Computed values

Pd$_{5}$AgAu$_{2}$ (Cmmm)
functional: GGA-PBEsol
unit cell volume (16 atoms): 245.9 Å³
volume per atom: 15.37 Å³

BN (F-43m)
functional: r²SCAN
cell volume V (Z = 4): 47.04 Å³
volume per atom: 5.880 Å³

RbK4AgO2Te (P4/mmm)
functional: GGA-PBEsol
unit cell volume: 270.2 Å³
number of formula units Z: 1

InZrS2 (P-3m1)
functional: r²SCAN
unit cell volume: 93.40 Å³
number of atoms in the cell: 4